[r2SCAN+U] K2CeAcO4 [P2/m]: average QTAIM charge of K = 0.81 e, average QTAIM charge of Ce = 2.03 e, average QTAIM charge of Ac = 2.15 e, average QTAIM charge of O = -1.45 e
[r2SCAN+U] CaCoF6 [R-3]: average QTAIM charge of Ca = 1.73 e, average QTAIM charge of Co = 2.03 e, average QTAIM charge of F = -0.63 e
[DFT-r2SCAN] Ca2Ni3Ga5 [Ibam]: average QTAIM charge of Ca = 1.36 e, average QTAIM charge of Ni = -0.60 e, average QTAIM charge of Ga = -0.18 e
[DFT-r2SCAN] Ti3PN [Cmcm]: average QTAIM charge of Ti = 1.29 e, average QTAIM charge of P = -1.98 e, average QTAIM charge of N = -1.89 e